According to r2SCAN+rVV10 shifted to the HSE06 gap, orthorhombic BaZnGeSe₄ in No. 40 has a n_∞ of 2.40, an electronic contribution to the dielectric constant of 5.75, a RI at 589 nm of 2.55, a long-wavelength refractive-index anisotropy of 0.172, a Δn at 589 nm of 0.214 and a lowest photon energy with direct absorption coefficient α_dir ≥ 1 μm⁻¹ of 3.12 eV.